First-principles data

We ran PBE on BaLa₂CrS₅ [I4/mcm, #140] and found that its net magnetization is 0.00 Bohr magnetons per atom.
When lithium thiogermanate (Li₄GeS₄) [I4̄, #82] is calculated with r2SCAN, the net magnetization is 0.00 Bohr magnetons per atom.
When BaLa₂Sn₃O₁₀ [P4/mmm, #123] is calculated with HSE06, the net magnetization is 0.00 Bohr magnetons per atom.
We ran r2SCAN on silver subfluoride (Ag₂F) and found that its net magnetization is 0.00 Bohr magnetons per atom.
When K2BaCoO4 [I-42m] is calculated with r2SCAN+U, the net magnetization is 0.62 Bohr magnetons per atom.
When KLaF4 [P-6] is calculated with r2SCAN, the net magnetization is 0.00 Bohr magnetons per atom.
When LuSb3O8 [C2] is calculated with r2SCAN+rVV10, the net magnetization is 0.00 Bohr magnetons per atom.
When trichlorosulfonium hexachloroantimonate (SbSCl₉) [R3̄m, #166] is calculated with r2SCAN+D4, the net magnetization is 0.00 Bohr magnetons per atom.